Calculated properties

Formula  Space group  Method  Result
ScGd₂H₃S₃  P6̄m2, #187  r²SCAN  unit-cell volume (9 atoms) 132.0 Å³; volume per atom 14.67 Å³
chalcopyrite GaAgTe₂  -  PET-OMAD-S (machine-learned potential)  unit-cell volume (16 atoms) 480.1 Å³
GaIn₄NSb₄  R3m, #160  GGA-PBEsol  unit-cell volume (hexagonal axes, 30 atoms) 878.8 Å³
Ga₇Cs  R3̄m, #166  PET-OMAD-S (machine-learned potential)  unit-cell volume (hexagonal axes) 1078 Å³; number of atoms in the cell 48; volume per atom 22.45 Å³
BeCdSn2Sb2As2  Fmm2  HSE  unit-cell volume 894.1 Å³; number of atoms in the cell 32
SbAs₅P₆  P31m, #157  r²SCAN+D3(BJ)  unit-cell volume (12 atoms) 283.9 Å³
MoWO₆  Amm2, #38  rev-vdW-DF2  unit-cell volume 203.7 Å³; number of formula units Z 2
ThFe2Ge2  I4/mmm  r²SCAN  unit-cell volume (Z = 2) 178.0 Å³
Ba3SnSi3Se  Pnma  r²SCAN+rVV10  unit-cell volume 1033 Å³; number of atoms in the cell 32; volume per atom 32.29 Å³
CoRuW₆  Pm3̄, #200  HISS  unit-cell volume 118.2 Å³; number of atoms in the cell 8
AuRb₃O  P6₃/mmc, #194  r²SCAN+rVV10  unit-cell volume (10 atoms) 315.0 Å³; volume per atom 31.50 Å³
monoclinic AlNbO4  C2/m  GGA-PBEsol  unit-cell volume 282.6 Å³; number of formula units Z 4